Simulation summary

NiSi2P3 in Imm2 by PBEsol => cell volume 204.1 Å³, number of formula units Z 2